DFT results

| Formula | Space group | Functional | Result |
|---|---|---|---|
| orthorhombic Cu₃Gd₂CsS₅ | No. 63 | DFT (r2SCAN) | quadrupole coupling size (Gd) 103 MHz; highest NQR line (Gd) 58.6 MHz |
| monoclinic Cu₂Pt₂Ta | No. 12 | DFT (r2SCAN) | quadrupole coupling size (Cu) 12.9 MHz; highest NQR line (Cu) 7.06 MHz |
| hexagonal Ni₂LaCaSb₂ | No. 194 | DFT (r2SCAN) | quadrupole coupling size (La) 20.2 MHz; highest NQR line (La) 4.34 MHz; field gradient Vzz (Ni) 2.56 ×10²¹ V/m²; field gradient's asymmetry (Ni) 0.00; quadrupole coupling size (Ni) 10.0 MHz; highest NQR line (Ni) 5.01 MHz |
| tetragonal CuMn₂Sr₂As₂O₂ | No. 119 | DFT (r2SCAN) | quadrupole coupling size (Cu) 5.51 MHz; highest NQR line (Cu) 2.75 MHz; field gradient Vzz (As) 4.05 ×10²¹ V/m²; field gradient's asymmetry (As) 0.49; quadrupole coupling size (As) 30.5 MHz; highest NQR line (As) 15.8 MHz |
| trigonal Bi₂Y₃Sb | No. 164 | r²SCAN+rVV10 | quadrupole coupling size (Sb) 6.73 MHz; highest NQR line (Sb) 2.02 MHz |
| V4GeAsN2 | P-6m2 | DFT (r2SCAN) | quadrupole coupling size (As) 89.1 MHz; highest NQR line (As) 44.6 MHz; field gradient Vzz (N) 0.03 ×10²¹ V/m² |
| orthorhombic CoCs₂Br₄Cl₂ | No. 71 | r²SCAN+U+rVV10 | quadrupole coupling size (Co) 104 MHz; highest NQR line (Co) 22.3 MHz; field gradient Vzz (Br) 38.2 ×10²¹ V/m²; field gradient's asymmetry (Br) 0.41; quadrupole coupling size (Br) 285 MHz; highest NQR line (Br) 146 MHz |
| orthorhombic ZrHfSi₂ | No. 31 | DFT (r2SCAN) | quadrupole coupling size (Zr) 7.26 MHz; highest NQR line (Zr) 2.14 MHz |
| trigonal PtCaGeO₆ | No. 163 | DFT (r2SCAN) | quadrupole coupling size (Ge) 12.7 MHz; highest NQR line (Ge) 2.11 MHz; field gradient Vzz (O) 8.53 ×10²¹ V/m²; field gradient's asymmetry (O) 0.41; quadrupole coupling size (O) 5.28 MHz; highest NQR line (O) 1.54 MHz |
| LiTaO2 | P63/mmc | DFT (r2SCAN) | quadrupole coupling size (Ta) 1133 MHz; highest NQR line (Ta) 243 MHz; field gradient Vzz (O) -1.39 ×10²¹ V/m²; field gradient's asymmetry (O) 0.00; quadrupole coupling size (O) 0.859 MHz; highest NQR line (O) 0.258 MHz |
| monoclinic AmInBaO₄ | No. 14 | DFT (r2SCAN) | quadrupole coupling size (In) 79.8 MHz; highest NQR line (In) 12.5 MHz |
| Sr2Ca6Mg | C2/m | DFT (r2SCAN) | quadrupole coupling size (Mg) 2.21 MHz; highest NQR line (Mg) 0.611 MHz |
| hexagonal La₂SrGe₆ | No. 191 | DFT (r2SCAN) | quadrupole coupling size (La) 6.39 MHz; highest NQR line (La) 1.37 MHz; field gradient Vzz (Ge) -8.68 ×10²¹ V/m²; field gradient's asymmetry (Ge) 0.08; quadrupole coupling size (Ge) 41.1 MHz; highest NQR line (Ge) 6.85 MHz |
| trigonal Cu₂Ni₃Co | No. 164 | DFT (r2SCAN) | quadrupole coupling size (Ni) 6.72 MHz; highest NQR line (Ni) 3.53 MHz |
| Mg3MnTa2N6 | C2/m | DFT (r2SCAN) | quadrupole coupling size (Ta) 353 MHz; highest NQR line (Ta) 73.0 MHz |
| hexagonal Al₃CrHf₃Ge₂ | No. 189 | DFT (r2SCAN) | quadrupole coupling size (Cr) 3.21 MHz; highest NQR line (Cr) 1.60 MHz; field gradient Vzz (Al) -2.47 ×10²¹ V/m²; field gradient's asymmetry (Al) 0.48; quadrupole coupling size (Al) 8.76 MHz; highest NQR line (Al) 2.52 MHz |